Calculated properties

We ran DFT-r2SCAN on PtNa [P4/mmm, no. 123] and found that its volume of the conventional unit cell (Z = 1) is 34.10 Å³.